tetragonal Al₄CuRh [#97] | PBEsol | cell volume V: 178.3 Å³ | number of atoms in the cell: 12
tetragonal CuBaTeF [#129] | r2SCAN | conventional cell volume (Z = 2): 184.2 Å³
Ca5MgSSe5 [Cm] | HSE06 | volume of the unit cell: 594.4 Å³ | number of atoms in the cell: 24
cubic Zr₃HfN₄ [#221] | PBE | unit cell volume: 95.82 Å³ | number of formula units Z: 1